First-principles data

Within r2SCAN+rVV10, CuNiS₆ [P2/m] is found to have a ρ of 3.87 g/cm³, a cohesive energy per atom of 3.64 eV/atom and a DOS(E_F) of 0.42 per eV per atom.
ThIrI [P3̄m1] was studied in r2SCAN+rVV10, where its ρ equals 9.99 g/cm³, its energy relative to competing phases equals 30 meV per atom and its cohesive energy per atom equals 6.25 eV/atom.